Computed values

melt-quenched amorphous zirconium-aluminum-oxygen (18.2 at.% Zr, 18.2 at.% Al and 63.6 at.% O), interstitial chlorine, site average by r²SCAN (remark: the same calculation in HSE06 failed its lab check; a learned potential made the glass) -> (+/0) donor level above the valence band 0.96 eV, (0/−) acceptor level above the valence band 0.50 eV, (+/−) transition level above the valence band 0.73 eV
tetragonal Pt2Cr [#139] by PBEsol -> magnetic moment 0.00 Bohr magnetons per atom
KCdZn2(BO3)2F [P-31c], (0001) surface, ending in KF over Zn, from the bulk band edges by r²SCAN -> surface ionization potential (IP) 5.00 eV
monoclinic CuBiSrOSe2 [#11] by r²SCAN -> C46 -1.1 GPa
monoclinic Al3CuMg [#11] by r²SCAN -> mean atoms-in-molecules (AIM) charge on Mg 1.50 e, mean atoms-in-molecules (AIM) charge on Cu -2.21 e, mean atoms-in-molecules (AIM) charge on Al 0.23 e
trigonal AlNi6La2 [#164] by r²SCAN -> absolute value of the nuclear quadrupole coupling constant of nickel 17.5 MHz, highest ν_NQR(Ni) 9.52 MHz, electric field gradient (EFG) Vzz at aluminum nuclei -2.11 ×10²¹ V/m², electric field gradient asymmetry η at the aluminum nucleus 0.00, absolute value of the nuclear quadrupole coupling constant of aluminum 7.49 MHz, highest ν_NQR(Al) 2.25 MHz
parkerite (Bi2Ni3S2) by r²SCAN -> small-sphere absorption in water over the 400–700 nm range 16 μm²/μm³, small-sphere absorption in water over the 700–1350 nm range 5.4 μm²/μm³
rhombohedral SnInTe [#166] by r²SCAN+SOC (remark: The undoped crystal's own electrons and holes change the coefficient by 10 μV/K or more up to 10¹⁸ per cm³ at 300 K, up to 10¹⁹ at 600 K and up to 10¹⁹ at 900 K, and the second set's often at heavier doping and lower temperature too. Those values, of which some even have their sign reversed, hang on the gap, and on giving electrons and holes the same relaxation time. r2SCAN usually makes a gap too narrow. HSE06 gives these bands a gap of 0.20 eV) -> thermoelectric power of the undoped crystal at 300 K with density-of-states scattering -74 uV/K, thermoelectric power of the undoped crystal at 600 K with density-of-states scattering -51 uV/K, thermoelectric power of the undoped crystal at 900 K with density-of-states scattering -47 uV/K
WC-type MoC, (0001)-plane biaxial strain: -2% by HSE06 -> lowest zone-centre optic mode frequency (negative when imaginary) 552.4 cm-1
orthorhombic PtTh [#63] by PBEsol+SOC -> Drude plasma frequency 4.6 eV, r.m.s. band velocity at the Fermi level 0.55 ×10⁶ m/s, density of states at the Fermi level for both spins 0.66 per eV per atom, λep 0.35, transport electron-phonon coupling constant 0.34, median phonon energy weighted by α_tr²F(ω)/ω 8.8 meV
hexagonal Mg(10-10) on a tetragonal Nb4O5(101) substrate by r²SCAN+rVV10 -> interfacial work of separation 1.69 J/m², minimum atom–atom distance between film and substrate 1.95 Å, Φ(Mg) − Φ(Nb4O5) 0.465 eV
hexagonal PtSn(10-10) on a 4H SiC(11-20) substrate by r²SCAN+rVV10 -> minimum atom–atom distance between film and substrate 2.14 Å, interfacial dipole -0.583 eV
monoclinic Hg3Rb2Br8 [#12] by r²SCAN+rVV10 -> density 4.98 g/cm^3, E_compound − E_competing phases 41 meV/atom, atomisation energy per atom 2.19 eV atom⁻¹
monoclinic C10H14ClN3O2 [#9] by r²SCAN+rVV10 -> electron DOS mass mde 7.1 m₀, CB effective density of states at 300 K 4.8e+20 cm^-3, energy separation to the next conduction band 0.17 eV, mh* 3.9 m₀, hole density-of-states effective mass 6.9 m₀, effective valence band density of states (300 K) 4.5e+20 cm^-3
hexagonal TlGe3TaO9 [#188] by r²SCAN -> peak center of the strongest Raman line 460 cm-1, percent of the area under the Raman spectrum due to the strongest band 26, scattering efficiency of the strongest Raman line 130 ×10⁻⁹ per cm per sr, Raman scattering efficiency integrated over the whole spectrum 510 ×10⁻⁹ per cm per sr, average electronic permittivity εel 3.38
zinc-blende AlAs, vacancy-hydrogen pair (Vac_As–H_i) by HSE06 -> binding energy (isolated defects minus complex) for Vac_As• + H_i• -> (Vac_As–H_i)•• 1.56 eV, binding energy (isolated defects minus complex) for Vac_As• + H_i′ -> (Vac_As–H_i)× 1.87 eV, binding energy (isolated defects minus complex) for Vac_As× + H_i′ -> (Vac_As–H_i)′ 1.43 eV, binding energy (isolated defects minus complex) for Vac_As′ + H_i′ -> (Vac_As–H_i)′′ 0.78 eV
hexagonal In3Ca [#194] by r²SCAN -> reflectance dip wavelength 390 nm, dip reflectance 65 %
CoPS [Pmn21], -1% uniaxial strain along [100] by LDA -> strain energy per atom 1.094 meV/atom, uniaxial stress (tension positive) -2.657 GPa
orthorhombic MgBa2P2 [#72] by r²SCAN+rVV10 -> mean Ba on-site force constant 60 N/m, mean Mg on-site force constant 100 N/m, mean P on-site force constant 83 N/m
monoclinic CoLa2GeO6 [#14] by r²SCAN+U -> C44 86.7 GPa, C55 85.0 GPa, C66 71.2 GPa, C15 -2.1 GPa, C25 5.3 GPa, C35 -6.9 GPa
monoclinic Li2NaCs2I5 [#12] by r²SCAN+rVV10 -> F_vib(50 K) 17 meV/atom, F_vib(100 K) 7 meV/atom, F_vib(200 K) -27 meV/atom, F_vib(298 K) -73 meV/atom, F_vib(600 K) -257 meV/atom, F_vib(1000 K) -562 meV/atom
triclinic V2MgTe2O10 [#2] by r²SCAN -> electron effective mass me* at 10° to [1−1−1] 2.2 m₀, electron effective mass me* at 16° to [01−1] 6.5 m₀, conduction-band effective mass at 12° from the a axis 14 m₀
cubic SnNiAgSc [#216] by MS2 -> density of states N(E) averaged over approximately EF ± 0.2 eV 0.402 states/eV per atom, mean Fermi speed 4.628 10⁵ m/s
BaSrVF6 [P-31c] by r²SCAN+U -> electric field gradient (EFG) Vzz at fluorine nuclei 3.85 ×10²¹ V/m², electric field gradient asymmetry η at the fluorine nucleus 0.33